Calculated properties

compound & method & interfacial energy γ [J m⁻²] \\
\hline
interface between TiGa$_{3}$ and β-Ga$_{2}$O$_{3}$(100) & r²SCAN & 0.92 \\